Calculated properties

At the DFT-r2SCAN level, orthorhombic CsSr₂OsO₅ [Immm] shows a hull distance of 0.0 meV per atom, a cohesive energy of 5.15 eV per atom, a volumetric mass density of 6.72 g/cm^3 and a formation energy per atom including spin-orbit coupling of -2.193 eV per atom. According to r2SCAN+rVV10 with HSE06 band edges, a BiClTe/ZrS₃ van der Waals heterostructure (remark: this method failed a lab check: barrier for holes) has a valence band offset E_v(ZrS₃) − E_v(BiClTe) of -0.647 eV. At the HSE06+D3 level, trigonal Ca₂Al₂Te₅ [P-3m1] (under biaxial strain of +1.6% in the (0001) plane, other dimensions fixed) shows a theoretical minimum direct band gap of 0.949 eV, an E(ε) − E(0) of 4.342 meV per atom and an avg. in-plane stress (+ = tension) of 1.192 GPa. At the DFT-r2SCAN level, trigonal Ag₇Ga₂ [P-31m] shows a 4d-projected electron count per Ag site in the occupied bands of 9.8, an Ag 4d-band center vs. E_F (occupied states) of -4.98 eV, a 4s-projected electron count per Ga site in the occupied bands of 1.4, a Ga 4s-band center vs. E_F (occupied states) of -6.11 eV, a 4p-projected electron count per Ga site in the occupied bands of 2.4 and a Ga 4p-band center vs. E_F (occupied states) of -3.76 eV. At the r2SCAN+rVV10 level, monoclinic Bi₃SnS₆ [P2₁/m] (remark: elastically unstable) shows a 46 component of the elastic stiffness tensor in Voigt notation of 4.2 GPa. At the DFT-r2SCAN level, hexagonal CuSnP [P-6m2] shows a copper electric field gradient (V_zz) of 6.53 ×10²¹ V/m², an electric field gradient asymmetry η at the copper nucleus of 0.00, an absolute value of eQV_zz/h at the copper nucleus of 34.7 MHz, a highest Cu NQR frequency of 17.4 MHz, a tin electric field gradient (V_zz) of 4.68 ×10²¹ V/m² and an electric field gradient asymmetry η at the tin nucleus of 0.00. According to DFT-r2SCAN, tetragonal SrAgZnGa₂ [I-4m2] has an unscreened free-electron (Drude) plasma energy of 5.78 eV, a smallest principal Drude plasma energy ħω_p of 5.40 eV, a lowest plasmon energy of 11.93 eV, a plasmonic figure of merit −ε′/ε″ at 633 nm of 0.26, an α_s (opaque sample) of 36 % and a fraction of daylight transmitted by a 10-nm-thick film of 31 %. At the DFT (LDA) level, rhombohedral Cd₄ZnS₄Se [R3m] shows an enthalpy of formation of -0.67 eV per atom. According to GW (G0W0 from r2SCAN), hexagonal CaAgP [P6₃/mmc] has a theoretical minimum direct band gap of 0.800 eV. At the DFT-r2SCAN level, rhombohedral Ca₂Pd₃Cu [R-3m] shows a reflectance at 450 nm of 50 %, a reflectance at 550 nm of 58 %, a reflectance at 633 nm of 58 % and a reflectance at 650 nm of 59 %. At the DFT-r2SCAN level, orthorhombic In₃Ga₁₃ [Pmm2] shows an electronic DOS at the Fermi energy of 0.37 per eV per atom. According to DFT-r2SCAN, cubic Sm₄MgRh [F-43m] has a shear modulus μ of 24.2 GPa, an E of 63.0 GPa, a lateral contraction ratio ν of 0.30, a volumetric mass density of 7.14 g/cm^3, a K of 52.4 GPa and a universal anisotropy index A^U of 0.01. At the PET-MAD-S 1.6 (machine-learned potential) level, rhombohedral Mg₃Zn₄Se₇ [R3m] shows an arithmetic mean of the Voigt and Reuss shear moduli of 23.16 GPa, a Young's modulus (Voigt–Reuss–Hill average) of 60.75 GPa, a c11 of 91.26 GPa, a c12 of 36.94 GPa, a c13 of 31.50 GPa and a c33 of 101.5 GPa. According to DFT-r2SCAN, Zn2Ga2Al3 [P-1] has an Im ε_inter at ħω = 3 eV of 9.8 and an Im ε_inter at ħω = 5 eV of 2.2. At the DFT-r2SCAN level, cubic Ce₃In [Pm-3m] shows a real relative permittivity (n² − k²) at 633 nm of -9.7 and an imaginary permittivity ε″ at 633 nm of 26. According to DFT-r2SCAN, tetragonal Ni₂Pd₃Au [P4/mmm] has a nickel electric field gradient (V_zz) of 5.09 ×10²¹ V/m², an electric field gradient asymmetry η at the nickel nucleus of 0.00, an absolute value of eQV_zz/h at the nickel nucleus of 19.9 MHz and a highest Ni NQR frequency of 9.97 MHz. According to r2SCAN + SOC, monoclinic bismuth sulfide (Bi₂S₃) [C2/m] (remark: The undoped crystal's own electrons and holes change the coefficient by 10 μV/K or more up to 10¹⁹ per cm³ at 600 K and up to 10²⁰ at 900 K, and the second set's often at heavier doping and lower temperature too. Those values, of which some even have their sign reversed, hang on the gap, and on giving electrons and holes the same relaxation time. r2SCAN usually makes a gap too narrow. HSE06 gives these bands a gap of 0.62 eV) has a Seebeck coefficient S (undoped, DOS scattering, 300 K) of -664 uV/K, a Seebeck coefficient S (undoped, DOS scattering, 600 K) of -349 uV/K and a Seebeck coefficient S (undoped, DOS scattering, 900 K) of -243 uV/K. According to DFT-r2SCAN, cubic AgSc₅S₈ [F-43m] (at T = 600 K) has a phononic part of the thermal conductivity of 1.6 W m-1 K-1, a phonon thermal conductivity of the isotopically pure crystal of 1.6 W m-1 K-1, a lattice contribution to the thermal conductivity with 100 nm grains of 1.2 W m-1 K-1, a lattice thermal diffusivity of 0.87 mm²/s, an isochoric volumetric heat capacity of 1.83 MJ/(m³ K) and a heat-capacity-weighted anharmonic linewidth-to-frequency ratio in percent of 3.8. According to DFT-r2SCAN, tetragonal GaTiTaO₆ [P4₂nm] has a theoretical minimum direct band gap of 2.31 eV. According to DFT-PBEsol, ScZr4Tl [Cmmm] has a mean atomic volume of 22.1 Å³/atom. At the r2SCAN+rVV10 level, trigonal TlHgUCl₆ [P-31c] shows a 5f-projected electron count per U site in the occupied bands of 2.7, a band center ε_5f − E_VBM of occupied U states of -1.99 eV, a 3p-projected electron count per Cl site in the occupied bands of 5.2 and a band center ε_3p − E_VBM of occupied Cl states of -3.25 eV. At the DFT-r2SCAN level, Ca3PdGe3 [Cmcm] shows a ħω_p of 2.13 eV, a root-mean-square Fermi velocity of 3.41 ×10⁵ m/s, a product of resistivity and mean free path of 40.9 ×10⁻¹⁶ Ω m², a minimum unscreened plasma frequency of 0.93 eV, a Drude plasma energy (maximum over directions) of 2.85 eV and a resistivity–mean free path product along the best axis of 24.9 ×10⁻¹⁶ Ω m². According to r2SCAN+rVV10 with HSE06 band edges, an ε-GaSe(0001)/BaAl₂O₄(0001) stack has a valence band offset E_v(GaSe) − E_v(BaAl₂O₄) of 1.20 eV and a conduction band offset E_c(GaSe) − E_c(BaAl₂O₄) of -2.65 eV. At the DFT-r2SCAN level, Zn2GeSiN4 [I-42m] (at 600 K) shows an a-axis phonon thermal conductivity κ_ph of 26 W m-1 K-1, a b-direction phonon thermal conductivity k_ph of 26 W m-1 K-1 and a κ_ph ∥ c of 24 W m-1 K-1. According to DFT-PBEsol, a two-dimensional (2D) nanosheet of C₃NH₅Cl (remark: without LO-TO splitting) has a highest optical phonon frequency at Γ of 3110 1/cm. According to DFT-r2SCAN, orthorhombic Pd₁₄PtIn [Amm2] has a N(E_F) including spin-orbit coupling of 1.32 per eV per atom. According to r2SCAN+rVV10, tetragonal Ag₂ScGaSe₄ [I-4] has a mean on-site force constant Φ_ii of Ag of 49 N/m, a mean on-site force constant Φ_ii of Sc of 157 N/m, a mean on-site force constant Φ_ii of Ga of 152 N/m and a mean on-site force constant Φ_ii of Se of 124 N/m. According to DFT-r2SCAN, glassy Al₀.₅₂B₀.₂Si₀.₁₆Zr₀.₁₂O₁.₆₄ (remark: a learned potential made the glass) has a static dielectric constant of 7.969. At the DFT-r2SCAN level, orthorhombic zirconium molybdate phosphate (Zr₂MoO₄(PO₄)₂) [Pbcn] shows an average Zr vibrational frequency ω_av of 230 1/cm, an average Mo vibrational frequency ω_av of 310 1/cm, an average P vibrational frequency ω_av of 655 1/cm and an average O vibrational frequency ω_av of 474 1/cm. According to DFT-HSE06, substitutional oxygen on the fluorine site (OF) (site 3 of 3) in monoclinic Ge₂SnF₈ [C2/m] (1 out of 24) (remark: doubtful: differences from other cells or methods may come from unequal k-meshes, smearings or other settings) has a max. atomic spin moment m_s of 0.188 μ_B. At the DFT-HSE06 level, EuLiTeH [P4/nmm] shows a max. atomic spin moment m_s of 6.707 μ_B. According to DFT-r2SCAN, orthorhombic Ti₂Rh₅Ge [Pbam] has an enthalpy of formation of -0.85 eV per atom.